Formula	Space group	Case	Theory	Computed band gap [eV]
Sc-Ru-Pt compound Sc₅Ru₄Pt	#123	-	r2SCAN	0.00
HfZrAs	Pnma	-	r2SCAN	0.00
pyrite ferrous disulfide	#205	r2SCAN-optimized structure	CAM-B3LYP	5.42
InNbO3	Fd-3m	-	HSE06	0.00